With r2SCAN, we obtain for Al2PdNi [P4/mmm, no. 123] a field gradient Vzz (Ni) of -0.36 ×10²¹ V/m², a field gradient's asymmetry (Ni) of 0.00, a quadrupole coupling size (Ni) of 1.43 MHz, a highest NQR line (Ni) of 0.714 MHz, a field gradient Vzz (Pd) of 1.53 ×10²¹ V/m² and a field gradient's asymmetry (Pd) of 0.00.
With PBEsol, we obtain for HgMgNa2F6 [R3, no. 146] (ordered R3 structure with 77% unlike-atom pairs) (remark: doubtful) a hole mass (harmonic mean over directions) of 5.141 m_e.
With r2SCAN, we obtain for Na3AsS4 [I-43m] an energy above hull of 0.0 meV/atom, a cohesive energy of 3.16 eV/atom and a density of 2.59 g/cm³.
Calculations on Ca2Ru5Ga9 [I4/mmm] with r2SCAN yield an electrons per atom (filled shells, Ru 4d) of 7.5, a band centre from the Fermi level (filled shells, Ru 4d) of -2.16 eV, an electrons per atom (filled shells, Ga 4s) of 1.1, a band centre from the Fermi level (filled shells, Ga 4s) of -6.91 eV, an electrons per atom (filled shells, Ga 4p) of 2.2 and a band centre from the Fermi level (filled shells, Ga 4p) of -3.53 eV.
Calculations on V4O5F7 [P1, no. 1] with r2SCAN+U shifted to the HSE06 gap yield a refractive index at long wavelengths of 2.00, an electronic permittivity of 3.99, a refractive index at 589 nm of 2.12, a birefringence at long wavelengths of 0.222, a birefringence at 589 nm of 0.235 and a Abbe number of 8.4.
Calculations on ScBa3P3 [Pnma, no. 62] with r2SCAN+rVV10 yield a nearest neighbours (Sc–P) of 2.56 Å and a nearest neighbours (Ba–P) of 3.18 Å.
With r2SCAN's bands fitted to HSE06's (with spin-orbit coupling), we obtain for Sn3SrSe4 [Pm, no. 6] a band gap of the bands used, in HSE06 with spin-orbit coupling of 0.83 eV.
With r2SCAN, we obtain for SnHfPb2O6 [P4/mmm, no. 123] a median energy of the optical transitions of 6.700 eV.
Calculations on GaSr2O3Br [P4/nmm, no. 129] with r2SCAN+rVV10 yield a mean electron effective mass of 0.39 electron masses.
With r2SCAN, we obtain for InIr2U2 [P4/mbm, no. 127] a states at the Fermi level of 1.00 per eV per atom.
With r2SCAN, we obtain for In2Na2SiS6 [Cc, no. 9] (remark: signs depend on the cell's orientation) an ions' part of the Pockels coefficient (r11) of -0.69 pm/V, an ions' part of the Pockels coefficient (r53) of 0.23 pm/V, an ions' part of the Pockels coefficient (r31) of 0.20 pm/V, an ions' part of the Pockels coefficient (r51) of -0.51 pm/V, an ions' part of the Pockels coefficient (r23) of -0.41 pm/V and an ions' part of the Pockels coefficient (r33) of -0.34 pm/V.
With r2SCAN+rVV10 shifted to the HSE06 gap, we obtain for YInSe3 [P21/m] a calculated onset above band gap of 0.29 eV, an onset of direct absorption at 10 per μm of 3.20 eV, a direct absorption at 589 nm of 0.026 per μm and an efficiency of an ideal solar cell 0.5 μm thick by direct absorption of 14.2 %.